{"compound": "Zr3MoSi2", "space_group": "Fmm2", "method": "MACE-MPA-0 (machine-learned potential)", "cell volume V [Å³]": 428.0, "number of formula units Z": 4}
{"compound": "orthorhombic indium tungstate", "method": "PET-OMAD-S (machine-learned potential)", "cell volume V [Å³]": 1299, "number of formula units Z": 4}
{"compound": "GaBNP", "space_group": "P-6m2", "method": "rev-vdW-DF2", "cell volume V (4 atoms) [Å³]": 60.62}
{"compound": "trigonal antimony triiodide", "method": "AM05", "remark": "it relaxed far from the starting structure", "cell volume V (hexagonal axes, 24 atoms) [Å³]": 1828}
{"compound": "Cd6SeTe5", "space_group": "P-4m2", "method": "PBEsol", "cell volume V [Å³]": 397.2, "number of formula units Z": 1, "volume per atom [Å³]": 33.10}
{"compound": "CsBrF2", "space_group": "R-3m", "method": "r2SCAN+rVV10", "cell volume V (hexagonal axes, Z = 3) [Å³]": 270.6}
{"compound": "Al2AsSb", "space_group": "P-4m2", "method": "PBEsol", "cell volume V [Å³]": 103.5, "number of atoms in the cell": 4, "volume per atom [Å³]": 25.88}
{"compound": "Ba2Cl5", "space_group": "Ibam", "method": "PET-MAD-S 1.6 (machine-learned potential)", "cell volume V [Å³]": 792.7, "number of atoms in the cell": 28, "volume per atom [Å³]": 28.31}
{"compound": "PbGe", "space_group": "F-43m", "method": "PBEsol", "cell volume V [Å³]": 255.6, "number of atoms in the cell": 8}
{"compound": "GaAlAsSb", "space_group": "R3m", "method": "r2SCAN+D4", "cell volume V (hexagonal axes) [Å³]": 615.5, "number of formula units Z": 6}
{"compound": "ZrP2S6", "space_group": "P42/m", "method": "r2SCAN+rVV10", "cell volume V [Å³]": 426.8, "number of atoms in the cell": 18}
{"compound": "hexagonal close-packed osmium", "method": "HSEsol", "cell volume V [Å³]": 27.20, "number of atoms in the cell": 2, "volume per atom [Å³]": 13.60}
{"compound": "Ru2CoNiGe4", "space_group": "R-3m", "method": "PBEsol", "cell volume V (hexagonal axes, 24 atoms) [Å³]": 313.3}
{"compound": "Hf3ZrS8", "space_group": "I-42m", "method": "SevenNet-l3i5 (machine-learned potential)", "cell volume V (24 atoms) [Å³]": 499.6}
{"compound": "Bi3PdGe2O11", "space_group": "Pnnn", "method": "r2SCAN", "cell volume V (Z = 4) [Å³]": 784.0}
{"compound": "InGa3Se4", "space_group": "P3m1", "method": "PBE+D3(BJ)", "cell volume V (8 atoms) [Å³]": 204.7}